Computed values

Formula, Space group, Method, Remark, Result
monoclinic MgMn2O3, C2/m, PET-OMat-S (machine-learned potential), -, unit cell volume (24 atoms) 261.6 Å³; volume per atom 10.90 Å³
trigonal Rb2InScS4, P-3m1, DFT-PBEsol, -, conventional cell volume (8 atoms) 192.7 Å³
tetragonal LiYO2, -, DFT-HSE06, -, volume of the unit cell 203.7 Å³; number of atoms in the cell 16
Mg3Ru2In5, P1, DFT-r2SCAN, -, unit-cell volume (10 atoms) 208.7 Å³
orthorhombic Ho3InS6, Pnnm, DFT-r2SCAN, -, unit cell volume 841.2 Å³; number of formula units Z 4
monoclinic Ag3AuTeSe, Cm, r2SCAN+D3(BJ), -, cell volume (Z = 2) 299.0 Å³
half-Heusler MnPtSn, -, rVV10, -, unit cell volume 245.5 Å³; number of formula units Z 4
Sr2ZrHfO6, P4/mmm, SevenNet-0 (machine-learned potential), -, unit cell volume 145.0 Å³; number of formula units Z 1
SrTiPt2, Cmmm, OFR2, -, unit cell volume 155.2 Å³; number of atoms in the cell 8; volume per atom 19.39 Å³
tetragonal TiPtO4, I4_1md, DFT-r2SCAN, -, unit cell volume (24 atoms) 256.9 Å³
tetragonal WS3, P4/nmm, DFT-PBEsol, doubtful: it relaxed to a cell whose proportions differ from the given one's by over 8%, cell volume (8 atoms) 228.2 Å³
hexagonal BaIr, P6_3/mmc, DFT-r2SCAN, -, cell volume V (8 atoms) 302.2 Å³
SiO2, P6222, DFT-PBE, -, volume of the unit cell 125.5 Å³; number of atoms in the cell 9
scheelite ErVO4, -, DFT-r2SCAN, -, unit-cell volume 275.5 Å³; number of formula units Z 4; volume per atom 11.48 Å³
hexagonal CuAl, P-6m2, PET-OMat-S (machine-learned potential), -, cell volume V 31.58 Å³; number of atoms in the cell 2; volume per atom 15.79 Å³
V6CN5, Amm2, r2SCAN+SOC, -, unit cell volume 222.6 Å³; number of formula units Z 2
monoclinic CaLa2CoO6, P2_1/c, r2SCAN+U, -, cell volume (Z = 2) 257.4 Å³
hexagonal Rb3Bi7O9Te3, P6_3, DFT-r2SCAN, -, volume of the unit cell (Z = 2) 1298 Å³; volume per atom 29.50 Å³
NaBiSn2O6, Cmm2, BLYP, -, volume of the unit cell 289.1 Å³; number of atoms in the cell 20
AgIn2Sn2, I4mm, DFT-r2SCAN, -, unit cell volume 246.1 Å³; number of atoms in the cell 10; volume per atom 24.61 Å³
monoclinic ordered Ag2Al0.5Ga0.5BS4, C2, DFT-r2SCAN, -, unit cell volume 597.3 Å³; number of atoms in the cell 32
trigonal Sm2O2Se, P-3m1, DFT-r2SCAN, -, cell volume V 93.10 Å³; number of atoms in the cell 5; volume per atom 18.62 Å³
FeNiBi2, Cmmm, DFT-PBEsol, -, volume of the conventional unit cell 469.2 Å³; number of atoms in the cell 24
tetragonal ZrCuGa2, P4/mmm, DFT-r2SCAN, -, conventional cell volume 63.96 Å³; number of formula units Z 1
monoclinic In2AlSb3, Cm, DFT-PBEsol, -, unit cell volume 305.5 Å³; number of formula units Z 2; volume per atom 25.45 Å³
vacancy-ordered double perovskite K2TiCl6, -, r2SCAN+rVV10, -, unit cell volume (Z = 4) 908.3 Å³
trigonal Sr2CN2F2, P-3m1, DFT-PBEsol, -, volume of the unit cell 115.5 Å³; number of atoms in the cell 7; volume per atom 16.50 Å³
LaBiSb2O8, C2, DFT-r2SCAN, -, unit cell volume (24 atoms) 316.8 Å³; volume per atom 13.20 Å³
rhombohedral Be3Hg2SSe4, R3m, DFT-r2SCAN, -, cell volume V (hexagonal axes) 629.6 Å³; number of formula units Z 3
CaF2-type NiSi2, -, GFN1-xTB (tight binding), -, cell volume V 179.6 Å³; number of formula units Z 4; volume per atom 14.96 Å³
tetragonal Ca2PdInN, P4/mmm, DFT-r2SCAN, -, cell volume 99.26 Å³; number of formula units Z 1; volume per atom 19.85 Å³
alpha-LiIO3, -, PBE+D3, -, volume of the conventional unit cell 130.8 Å³; number of atoms in the cell 10; volume per atom 13.08 Å³